Calculated properties

DFT (r2SCAN) gives Sr<sub>3</sub>Ga<sub>3</sub>Ge<sub>2</sub>TaO<sub>14</sub> [P321, No. 150] (at T = 300 K) a lattice thermal conductivity (k<sub>L</sub>) of 1.7 W m⁻¹ K⁻¹, a lattice contribution to thermal conductivity in the isotopically pure limit of 1.7 W m⁻¹ K⁻¹, a lattice thermal conductivity at a grain size of 100 nm of 1.5 W m⁻¹ K⁻¹, a thermal diffusivity of the lattice of 0.73 mm²/s, a volumetric heat capacity at constant volume of 2.32 MJ/(m³ K) and an anharmonic linewidth/frequency (heat-capacity-weighted, %) of 3.0. DFT (r2SCAN) predicts that the niobium rhodium carbide Nb<sub>3</sub>RhC [Cmcm, No. 63] has a zz component of the Rh electric-field-gradient tensor in its principal axis system of -9.94 ×10²¹ V/m², a Rh quadrupolar asymmetry parameter η<sub>Q</sub> of 0.96, a zz component of the C electric-field-gradient tensor in its principal axis system of 0.35 ×10²¹ V/m² and a C quadrupolar asymmetry parameter η<sub>Q</sub> of 0.02. DFT (r2SCAN) predicts that the (102) face of Y-Ag-Bi compound Y<sub>5</sub>Ag<sub>2</sub>Bi [I4/mcm, No. 140] has an electron work function of 3.18 eV. DFT (r2SCAN) gives the calcium ruthenium oxide Ca<sub>2</sub>Ru<sub>2</sub>O<sub>7</sub> [Ima2, No. 46] a B/G of 1.80, a compressional wave velocity of 7.49 km/s, a v<sub>t</sub> of 4.23 km/s, an average sound velocity of 4.71 km/s, a Θ<sub>D</sub> of 610 K and a minimum lattice thermal conductivity κ<sub>min</sub> of 1.7 W m⁻¹ K⁻¹.